We ran DFT (r2SCAN) on Ca2Ga3Al2 (C2/m) and found that its states at the Fermi level is 0.28 per eV per atom.
When GaMn6ScSn5 (P-6m2) is calculated with DFT (r2SCAN), the states at the Fermi level is 0.61 per eV per atom.
We ran DFT (r2SCAN) on Zr4Co4Ge7 (I4/mmm) and found that its states at the Fermi level is 0.44 per eV per atom.
When Ba2Cu3AgSb4 (P-4m2) is calculated with r2SCAN+rVV10, the states at the Fermi level is 0.33 per eV per atom.